r2SCAN gives Sr₃ZnPtO₆ (strontium zinc platinum oxide) in R3̄c, #167 a rms displacement at 298 K (O, c) of 0.097 Å and a rms displacement at 298 K (O, perpendicular to c) of 0.091 Å.

HSE06 gives interstitial Zn in zinc-blende InAs in F-43m a transition level above valence band (+2/+1) of 0.41 eV, a transition level below conduction band (+2/+1) of 0.01 eV, a transition level above valence band (+1/0) of 0.43 eV and a transition level below conduction band (+1/0) of 0.00 eV.

r²SCAN+rVV10 predicts that CH₆LiN₅O₅ in P2₁/c, #14 has an energy above hull of 331 meV/atom, a cohesive energy of 4.05 eV/atom and a density of 1.71 g/cm³.

r2SCAN predicts that intermetallic CaYIrGa in Amm2, #38 has a states at the Fermi level of 0.64 per eV per atom.

r2SCAN predicts that intermetallic CuIn₃ in P2₁/m, #11 has a plasma frequency of 7.67 eV, a rms Fermi velocity of 10.9 ×10⁵ m/s, a resistivity times mean free path of 9.91 ×10⁻¹⁶ Ω m², a lowest plasma frequency of 6.73 eV, a highest plasma frequency of 8.45 eV and a resistivity times mean free path along best axis of 8.42 ×10⁻¹⁶ Ω m².

r2SCAN gives intermetallic Zn₂Ga₁₂Al₅ in C2/m, #12 a plasma frequency of 7.05 eV, a rms Fermi velocity of 9.85 ×10⁵ m/s, a resistivity times mean free path of 10.3 ×10⁻¹⁶ Ω m², a lowest plasma frequency of 6.81 eV, a highest plasma frequency of 7.18 eV and a resistivity times mean free path along best axis of 9.93 ×10⁻¹⁶ Ω m².

r2SCAN gives D022 niobium trialuminide a mean on site force constant (Nb) of 258 N/m and a mean on site force constant (Al) of 137 N/m.

r²SCAN + SOC gives holes in BaYSe₂F in P4/mmm, #123 a Seebeck coefficient at 600 K (doping 1e+18 per cm³) of 548 μV/K, a Seebeck coefficient at 600 K (doping 1e+19 per cm³) of 353 μV/K, a Seebeck coefficient at 600 K (doping 1e+20 per cm³) of 183 μV/K and a Seebeck coefficient at 600 K (doping 1e+21 per cm³) of 101 μV/K.

N12 gives Nb2V4N3 in C2 a formation energy of -0.9 eV/atom.

harmonic phonons in HSE06 (as a correction to r²SCAN's, with PBEsol+U's Born charges) predicts that double perovskite Ba₂MnMoO₆ has a root-mean-square displacement of O along one axis at 298 K by HSE06 of 0.095 Å and a mean frequency of O's phonons by HSE06 of 377 cm⁻¹.

r2SCAN predicts that intermetallic Ti₂PdCuGa₂ in P6̄m2, #187 has a field gradient Vzz (Ti) of -5.73 ×10²¹ V/m², a field gradient's asymmetry (Ti) of 0.00, a quadrupole coupling size (Ti) of 34.2 MHz, a highest NQR line (Ti) of 7.33 MHz, a field gradient Vzz (Pd) of 7.58 ×10²¹ V/m² and a field gradient's asymmetry (Pd) of 0.00.

r2SCAN predicts that La3Hf2O4N3 in Imm2 has a hole mass (along a) of 0.40 m_e, a hole mass (along c) of 3.4 m_e and a hole mass (along b) of 4.7 m_e.